First-principles data

Mg-Y-Sn compound MgYSn2 (space group P4/mmm) | hybrid DFT (HSE06) | density of states within about 0.2 eV of the Fermi energy: 0.459 states/eV per atom | Fermi-surface average of vF: 6.905 10⁵ m/s
cubic BaMoO3, under biaxial strain of +1.2% in the (001) plane | DFT-PBEsol | density of states within about 0.2 eV of the Fermi energy: 0.376 states/eV per atom | E_strained − E_unstrained: 3.356 meV atom⁻¹ | average of the two in-plane principal stresses (tension taken as positive): 4.017 GPa